First-principles data

[r2SCAN+rVV10] tetragonal Na2MnGe2Se6 in I4/mcm: calculated minimum direct band gap = 1.60 eV
[r²SCAN] hexagonal CaLa4Si3O13 in P63: mean atoms-in-molecules (AIM) basin volume for Ca = 11.8 Å³, mean atoms-in-molecules (AIM) basin volume for La = 18.3 Å³, mean atoms-in-molecules (AIM) basin volume for Si = 2.8 Å³, mean atoms-in-molecules (AIM) basin volume for O = 15.0 Å³
[r²SCAN] tetragonal Sr2AgSn in P4/mmm: unscreened plasma frequency = 4.66 eV, root-mean-square Fermi velocity = 8.15 ×10⁵ m/s, ρλ = 19.4 ×10⁻¹⁶ Ω m², lowest Drude plasma frequency = 2.45 eV, plasma frequency along the direction where it is highest = 5.43 eV, ρλ product along the best axis = 14.2 ×10⁻¹⁶ Ω m²
[GGA-PBEsol] Nb4Pd7Pt5 in Cm: volume = 15.1 Å³ per atom
[SCAN] rhombohedral Rb2InBiBr6 in R3: formation energy per atom = -1.37 eV/atom
[r²SCAN] tetragonal Ti2Pd2InSb in I-42d: rms displacement of Sb along c at 298 K = 0.076 angstrom, √⟨u_⊥c²⟩ of Sb at 298 K = 0.075 angstrom
[r2SCAN+rVV10] aleksite (PbBi2Te2S2): ΔE(VB1–VB2) = 0.70 eV
[r2SCAN shifted to the HSE06 gap+SOC] tetragonal Fr2Ga3 in I4/mmm: calculated onset–gap separation (E_onset − E_gap) = 0.54 eV, direct-transition absorption onset at α = 10 × 10⁴ cm⁻¹ = 1.03 eV, direct absorption coefficient at 589 nm = 66 per μm, theoretical maximum power conversion efficiency of a 0.5 μm thick solar cell from direct absorption = 1.0 %